Calculated properties

MoSnGaO<sub>6</sub> [P4<sub>2</sub>nm], at 600 K by r2SCAN+U -> median MFP of heat-carrying phonons 20 nm, v<sub>median</sub> of heat-carrying phonons 3.8 km s⁻¹, τ<sub>median</sub> of heat-conducting phonons 4.2 ps
AuRhNiSc [Pmmm] by DFT-r2SCAN -> magnitude of e²qQ/h at the Ni site 7.08 MHz, highest nuclear quadrupole resonance frequency of nickel 3.63 MHz, electric field gradient V<sub>zz</sub> at Rh -7.41 ×10²¹ V/m², Rh-site field-gradient asymmetry parameter 0.29
PdHf<sub>3</sub> [P4/mmm] by DFT-r2SCAN -> 11 component of the elastic stiffness tensor in Voigt notation 213 GPa, 12 component of the elastic stiffness tensor in Voigt notation 70.0 GPa, 13 component of the elastic stiffness tensor in Voigt notation 115 GPa, 33 component of the elastic stiffness tensor in Voigt notation 140 GPa, 44 component of the elastic stiffness tensor in Voigt notation 79.1 GPa, 66 component of the elastic stiffness tensor in Voigt notation 50.4 GPa
In<sub>2</sub>CuF<sub>8</sub> [C2/m] by r2SCAN+U -> distance to the convex hull 26 meV atom⁻¹, density 5.33 g cm⁻³
WCeO<sub>4</sub>Br [Pc] by r2SCAN+U -> 2p-projected electron count per O site in the occupied bands 4.8, occupied O 2p band centre relative to the VBM -4.59 eV, 4p-projected electron count per Br site in the occupied bands 5.4, occupied Br 4p band centre relative to the VBM -2.44 eV
Ta<sub>2</sub>Ge [I4/mcm] by DFT-r2SCAN -> magnitude of e²qQ/h at the Ge site 58.5 MHz, highest nuclear quadrupole resonance frequency of germanium 9.75 MHz
ZnPd<sub>2</sub>Y [P6<sub>3</sub>/mmc] by PET-OMAD-S (machine-learned potential) -> bulk elastic modulus 107 GPa
BiYO<sub>2</sub>S [P3m1] by DFT-HSE06 -> calculated minimum direct band gap 3.76 eV, calculated E<sub>g</sub>^SOC 2.52 eV, calculated minimum direct band gap with spin-orbit coupling 3.00 eV